CoRuF5 (C2/c) by r2SCAN+U -> calculated lowest direct bandgap 0.81 eV